## cubic ScIrPtAl (F4̄3m, cubic)
r2SCAN meta-GGA results
C_abs/V of a small sphere in water (400–700 nm): 21 μm²/μm³
C_abs/V of a small sphere in water (700–1350 nm): 6.9 μm²/μm³

## orthorhombic Zr₃Zn₂Ga (Cmmm, orthorhombic)
r2SCAN meta-GGA results
C_abs/V of a small sphere in water (400–700 nm): 14 μm²/μm³
C_abs/V of a small sphere in water (700–1350 nm): 5.7 μm²/μm³